Simulation summary

Pu3Fr2S6 [No. 12] by r2SCAN+rVV10 → density of states at the Fermi level 0.49 per eV per atom
Pd6Mg2Te [No. 189] by DFT-r2SCAN → density of states at the Fermi level 0.27 per eV per atom
RuLaSb2 [No. 129] by r2SCAN+rVV10 → density of states at the Fermi level 0.43 per eV per atom
Au5CuGe [No. 15] by DFT-r2SCAN → density of states at the Fermi level 0.30 per eV per atom
Rh5ZrSi [No. 123] by DFT-r2SCAN → density of states at the Fermi level 0.64 per eV per atom
AlZn5 [No. 65] by DFT-r2SCAN → density of states at the Fermi level 0.30 per eV per atom
FeCrNb [No. 74] by DFT-r2SCAN → density of states at the Fermi level 0.89 per eV per atom
Sr2MgSn6 [P-3m1] by DFT-r2SCAN → density of states at the Fermi level 0.41 per eV per atom